InAl2NAs2 (P3m1), -1.5% biaxial strain in the (0001) plane
functional: SCAN
theoretical VBM–CBM gap: 0.00 eV

monoclinic RbPb2P5O15 (Pc)
functional: r2SCAN shifted to the HSE06 gap
direct-transition absorption onset at α = 1 × 10⁴ cm⁻¹: 6.09 eV
theoretical E_onset − E_g: 0.31 eV
direct-transition absorption onset at α = 10 × 10⁴ cm⁻¹: 6.40 eV
α at 589 nm (direct transitions only): 0.00 per μm
maximum theoretical PV efficiency for a 0.5-micrometer-thick absorber (direct absorption only): 0.0 %